First-principles data

* BaPdH6 (R-3m): DFT-r2SCAN unit-cell volume (hexagonal axes) 286.2 Å³, number of formula units Z 3, volume per atom 11.92 Å³
* hexagonal FeAs (P63/mmc): PET-OMat-S (machine-learned potential) unit-cell volume (Z = 2) 56.82 Å³, volume per atom 14.21 Å³
* rhombohedral Sn4GeSeTe4 (R3m): PET-OMat-S (machine-learned potential) unit-cell volume (hexagonal axes) 938.9 Å³, number of formula units Z 3
* NbMnRhAl (F-43m): DFT-PBEsol unit-cell volume 219.5 Å³, number of atoms in the cell 16, volume per atom 13.72 Å³